Simulation summary

r²SCAN+rVV10 gives BaIBr (space group P-62m) a unit cell volume (9 atoms) of 331.6 Å³.
r2SCAN gives Y2Rh4Ga3Ge (space group P-4m2) a volume of the conventional unit cell (10 atoms) of 177.2 Å³.
HSE06 predicts that Li2HfTeO6 (space group No. 146) has a conventional cell volume (hexagonal axes, Z = 3) of 317.4 Å³.
GFN1-xTB (tight binding) gives SnGe2 (space group No. 156) a unit cell volume of 325.3 Å³, a number of atoms in the cell of 12 and a volume per atom of 27.11 Å³.